Calculated properties

1. Nb3N (P-6m2): r2SCAN unit cell volume 60.24 Å³, number of formula units Z 1
2. CsRbMnCl4 (P21/m): r2SCAN+U+rVV10 unit cell volume 441.7 Å³, number of atoms in the cell 14
3. RbCuThS3 (Cmcm): r2SCAN+rVV10 unit cell volume (Z = 4) 616.3 Å³
4. ThFe5 (P6/mmm): r2SCAN unit cell volume (6 atoms) 91.56 Å³